Calculated properties

1. InRuSbO₆ (P4₂nm): r²SCAN shifted to the HSE06 gap calculated onset energy in excess of the band gap E_g 0.19 eV, direct absorption onset at α = 10 μm⁻¹ 3.31 eV, α_dir(589 nm) 0.00 per μm, ideal solar cell efficiency η (thickness L = 0.5 μm, direct absorption) 9.7 %